Compound; Symmetry; Functional; Result
Nb2NiS4; C2/m; r²SCAN; "states at the Fermi level per eV per atom of its element (Ni 3d) 0.52; states at the Fermi level per eV per atom of its element (Nb 4d) 1.09; states at the Fermi level per eV per atom of its element (S 3p) 0.14"
CuBe2GaTe4; I-42m; r²SCAN; theoretical band gap 1.09 eV